Calculated properties

Pr2BiN [#129] by r2SCAN+rVV10 -> states at Fermi level with spin-orbit coupling 0.13 per eV per atom
Ta2Ru5ZnB2 [#127] by r2SCAN -> resistivity times mean free path along worst axis 33.9 ×10⁻¹⁶ Ω m²
2H-WTe2 [#194] by r2SCAN -> net moment 0.00 μB per atom
Zr5Fe2 [#15] by r2SCAN -> mean spins within spheres (Fe) 0.93 μB
Au2PdSn [#160], cell parameters taken from Au2CuSn by HSE06 -> computed band gap 0.00 eV
Bi2NiMnO6 [P21/c], (11-1) surface by r2SCAN+rVV10 -> surface energy 1.26 J/m²
MnScThO5 [#55] by r2SCAN+U -> largest atomic moment 3.34 μB, magnetisation 0.00 T, lead of parallel spins over the best other order -14 meV per magnetic atom
WMn2B [#63] by r2SCAN -> shear modulus 167 GPa, Young's modulus 410 GPa, Poisson ratio 0.23, density 11.7 g/cm³, hydrostatic bulk modulus 252 GPa, universal anisotropy index 0.46